{"formula": "NiTi", "sg": "P31m", "xc": "TASK", "net moment [μB/formula unit]": 0.33}